Computed values

- Sr2SnGeN (P21/m): r2SCAN+rVV10 g(E_F) 0.24 per eV per atom
- monoclinic InRhLi₄ (P2₁/m, monoclinic): DFT-r2SCAN g(E_F) 0.39 per eV per atom